{"compound": "GaSe", "space_group": "P-6m2", "method": "r2SCAN+SOC", "equilibrium electron-hole pair density of the undoped crystal at 900 K [per cm³]": 8.9e+15}
{"compound": "Ba2Bi2O7", "space_group": "Imma", "method": "r2SCAN+SOC", "remark": "The undoped crystal's own electrons and holes change the coefficient by 10 μV/K or more up to 10¹⁸ per cm³ at 600 K and up to 10²⁰ at 900 K, and the second set's often at heavier doping and lower temperature too. Those values, of which some even have their sign reversed, hang on the gap, and on giving electrons and holes the same relaxation time. r2SCAN usually makes a gap too narrow. HSE06 gives these bands a gap of 1.47 eV", "equilibrium electron-hole pair density of the undoped crystal at 600 K [per cm³]": 2.3e+17, "equilibrium electron-hole pair density of the undoped crystal at 900 K [per cm³]": 3.3e+18}